[r²SCAN+rVV10] GeMgSe4Tl2 [I-42m, no. 121]: conduction-band effective mass parallel to the ab plane = 0.42 m_0, electron mass parallel to the c-axis = 0.37 m_0
[r²SCAN+rVV10] C16H19NO3 [P-1, no. 2]: effective electron mass at 17° to the a direction = 2.3 m_0, effective mass of electrons at an angle of 15° to [101] = 4.8 m_0, conduction-band effective mass 5° off the ac-plane normal = 33 m_0
[r²SCAN+rVV10] As2SSe2 [P-1, no. 2]: effective electron mass at 4° to the a direction = 0.24 m_0, conduction-band effective mass 17° off the ac-plane normal = 1.1 m_0, electron effective mass along a direction 15° from the reciprocal axis c* = 2.1 m_0
[r²SCAN] AuNb(PO4)2 [C2/m]: electron effective mass along [010] = 0.80 m_0, effective electron mass at 2° to the a direction = 1.2 m_0, electron effective mass along a direction 2° from the reciprocal axis c* = 29 m_0
[r²SCAN] BiO3Pt [P2_1/m, no. 11]: electron effective mass along [010] = 0.96 m_0, effective electron mass at 2° to the a direction = 1.4 m_0, electron effective mass along a direction 2° from the reciprocal axis c* = 5.2 m_0
[r²SCAN] Co3(C4O4)2(OH)2 [C2/m]: effective mass of electrons at an angle of 28° to [101] = 9.7 m_0, electron effective mass along [010] = 11 m_0, effective mass of electrons at an angle of 2° to [10−1] = 16 m_0
[r²SCAN+U] vanadium dioxide [Pca2_1, no. 29]: electron effective mass along [010] = 1.4 m_0, electron effective mass along the a axis = 1.8 m_0, electron mass parallel to the c-axis = 3.5 m_0
[r²SCAN+rVV10] ordered RbAuTe0.5Se0.5 [Amm2, no. 38]: electron effective mass along the a axis = 0.30 m_0, electron mass parallel to the c-axis = 0.79 m_0, electron effective mass along [010] = 1.6 m_0
[r²SCAN+rVV10] C15H10BrNO2 [Cc, no. 9]: effective mass of electrons at an angle of 10° to [10−1] = 5.3 m_0, electron effective mass at 26° from the c axis = 8.5 m_0, electron effective mass along [010] = 11 m_0
[r²SCAN+rVV10] Ra(OH)Br·2H2O [P4/nmm, no. 129]: conduction-band effective mass parallel to the ab plane = 0.36 m_0, electron mass parallel to the c-axis = 0.37 m_0
[r²SCAN+rVV10] C26H22N4O4 [P-1, no. 2]: electron effective mass m_e* (10° off the b-axis) = 1.1 m_0, electron effective mass at 17° from the normal to the bc plane = 12 m_0
[r²SCAN+rVV10] Cl6NaSnTb [P-31c, no. 163]: conduction-band effective mass parallel to the ab plane = 1.6 m_0, electron mass parallel to the c-axis = 0.90 m_0